First-principles data

- Mg₄VO₅ (310) surface (I4/m), top layer Mg₄VO₅, then Mg₄VO₅: r2SCAN+U surface energy 1.1 J/m2
- K4MnRu4(CO3)8·8H2O (P-1): r2SCAN+U+rVV10 hole mass 7° off [011] 20 m₀, hole mass 13° off [011̄] 42 m₀
- C₈H₁₄K₂O₁₂ (P2₁/c): r2SCAN+rVV10 elastic constant C46 -1.7 GPa
- Y5Cu2Sb (I4/mcm): DFT (r2SCAN) modulus of elasticity in shear 24.7 GPa, tensile modulus 65.7 GPa, ν 0.33, mass density 5.70 g/cm3, bulk modulus 63.9 GPa, universal anisotropy 0.90
- Sc₂Pt₃Al (R3̄m): HSE12s+SOC calculated bandgap 0.0 eV
- Mg₂Sn₂Bi (P2₁/m), Mössbauer hyperfine parameters of 119Sn: r2SCAN+rVV10 site-averaged isomer shift δIS (CaSnO₃ or SnO₂ reference) 2.59 mm/s
- BiScS₃ (P2₁/m), vacant S site, site 2e at 0.73 0.25 0.97, in the growth that favours it most: r2SCAN+rVV10 with HSE06 band edges (remark: further charges may be stable) ΔEf(q = +2) with the Fermi energy at the VBM -0.56 eV, ΔEf(q = +1) with the Fermi energy at the VBM 0.23 eV, ΔEf(q = 0) with the Fermi energy at the VBM 0.80 eV
- ordered In₀.₁₂₅Sc₀.₈₇₅N (R3̄m): DFT (r2SCAN) mh* (harmonic average over directions) 0.389 m₀
- Zr₃VFe₈ (R3m): DFT (r2SCAN) electric field gradient (EFG) Vzz at vanadium nuclei 0.18 ×10²¹ V/m², asymmetry parameter η of the V EFG tensor 0.00, size of the V NMR quadrupolar coupling CQ 0.220 MHz, highest nuclear quadrupole resonance frequency of vanadium 0.047 MHz
- Tl₃Pu₃SnS₈ (R3̄m): r2SCAN+rVV10 magnetic moment per atom 0.0 μB per atom
- Sn2TaNbS4 (P-6m2): DFT (r2SCAN) electric field gradient (EFG) Vzz at tin nuclei 15.0 ×10²¹ V/m², asymmetry parameter η of the Sn EFG tensor 0.00, electric field gradient (EFG) Vzz at tantalum nuclei -9.80 ×10²¹ V/m², asymmetry parameter η of the Ta EFG tensor 0.00, size of the Ta NMR quadrupolar coupling CQ 751 MHz, highest nuclear quadrupole resonance frequency of tantalum 161 MHz
- BaPtGe3 (I4mm): DFT (r2SCAN) lattice vibrational free energy at 50 K 23 meV per atom, lattice vibrational free energy at 100 K 18 meV per atom, lattice vibrational free energy at 200 K -6 meV per atom, lattice vibrational free energy at 298 K -42 meV per atom, lattice vibrational free energy at 600 K -194 meV per atom, lattice vibrational free energy at 1000 K -456 meV per atom